First-principles data

Compound, Space group, Case, Theory, Remark, Enthalpy relative to the rock-salt phase [meV per atom]
SnS (tin(II) sulfide), P6_3mc, under 1.5 GPa pressure, RPA@r²SCAN, doubtful: it includes the strain energy of another functional's geometry, 226.8